Computed values

| compound | space group | case | functional | result |
|---|---|---|---|---|
| ordered MgGe0.5Si0.5N2 | Pmn2_1, #31 | evaluated at temperature T = 600 K | r2SCAN | frequency below which heat is carried in 100 nm grains (50%) 140 cm-1; frequency below which heat is carried in 100 nm grains (90%) 348 cm-1 |
| CuMnTeO6 | P4_2nm, #102 | evaluated at temperature T = 600 K | r2SCAN+U | frequency below which heat is carried in 100 nm grains (50%) 113 cm-1; frequency below which heat is carried in 100 nm grains (90%) 253 cm-1 |
| Cu2Cr3GeS8 | R-3m, #166 | evaluated at temperature T = 300 K | r2SCAN | frequency below which heat is carried in 100 nm grains (50%) 72 cm-1; frequency below which heat is carried in 100 nm grains (90%) 161 cm-1 |
| BaSrSn | Pnma, #62 | evaluated at temperature T = 600 K | r2SCAN | frequency below which heat is carried in 100 nm grains (50%) 34 cm-1; frequency below which heat is carried in 100 nm grains (90%) 82 cm-1 |
| SrAl2Ge2O8 | P-3, #147 | evaluated at temperature T = 300 K | r2SCAN | frequency below which heat is carried in 100 nm grains (50%) 78 cm-1; frequency below which heat is carried in 100 nm grains (90%) 252 cm-1 |
| BiNiIrO6 | P4_2nm, #102 | evaluated at temperature T = 600 K | r2SCAN+U | frequency below which heat is carried in 100 nm grains (50%) 75 cm-1; frequency below which heat is carried in 100 nm grains (90%) 162 cm-1 |
| Ag2CuFeO4 | P2/m, #10 | evaluated at temperature T = 300 K | r2SCAN+U | frequency below which heat is carried in 100 nm grains (50%) 116 cm-1; frequency below which heat is carried in 100 nm grains (90%) 239 cm-1 |
| ZnCoON | P4/nmm, #129 | evaluated at temperature T = 600 K | r2SCAN | frequency below which heat is carried in 100 nm grains (50%) 116 cm-1; frequency below which heat is carried in 100 nm grains (90%) 333 cm-1 |
| BaZn(CN2)2 | Pbca | at 300 K | r2SCAN | frequency below which heat is carried in 100 nm grains (90%) 89 cm-1 |
| Ba3CrNb2O9 | P-3m1, #164 | evaluated at temperature T = 600 K | r2SCAN+U | frequency below which heat is carried in 100 nm grains (50%) 87 cm-1; frequency below which heat is carried in 100 nm grains (90%) 357 cm-1 |
| Y2MnScS6 | P2_1/c, #14 | evaluated at temperature T = 300 K | r2SCAN | frequency below which heat is carried in 100 nm grains (50%) 65 cm-1; frequency below which heat is carried in 100 nm grains (90%) 216 cm-1 |
| GeO | P212121 | at 600 K | r2SCAN | frequency below which heat is carried in 100 nm grains (50%) 52 cm-1; frequency below which heat is carried in 100 nm grains (90%) 211 cm-1 |
| protactinium oxytribromide | C2/m, #12 | evaluated at temperature T = 300 K | r2SCAN+rVV10 | frequency below which heat is carried in 100 nm grains (50%) 102 cm-1; frequency below which heat is carried in 100 nm grains (90%) 495 cm-1 |
| α-manganese(II) sulfate | - | evaluated at temperature T = 600 K | r2SCAN+U | frequency below which heat is carried in 100 nm grains (50%) 83 cm-1; frequency below which heat is carried in 100 nm grains (90%) 242 cm-1 |
| Cu2HgSiTeS3 | Cm, #8 | evaluated at temperature T = 300 K | r2SCAN | frequency below which heat is carried in 100 nm grains (50%) 43 cm-1; frequency below which heat is carried in 100 nm grains (90%) 89 cm-1 |
| rhombohedral holmium oxyfluoride | - | evaluated at temperature T = 600 K | r2SCAN | frequency below which heat is carried in 100 nm grains (50%) 85 cm-1; frequency below which heat is carried in 100 nm grains (90%) 274 cm-1 |